First-principles data

Ta2Ni8Cu2Zn5Al3 (P4mm); DFT-r2SCAN; compression modulus: 172 GPa
Rh6CuZn (C2/m); DFT-r2SCAN; compression modulus: 243 GPa
Sc2SeTe (P63/mmc); DFT-PBEsol; compression modulus: 79 GPa
YZnAlGe2 (P3m1); DFT-r2SCAN; compression modulus: 79 GPa
ZnMnTe2 (P-4m2); r²SCAN+rVV10; compression modulus: 47 GPa
ordered Zr0.25Hf0.75N (Cmmm); MACE-MPA-0 (machine-learned potential); compression modulus: 272 GPa
La4Pt4I3Br (Cm); rVV10; compression modulus: 31 GPa
LiAgSe (F-43m); DFT-r2SCAN; compression modulus: 49 GPa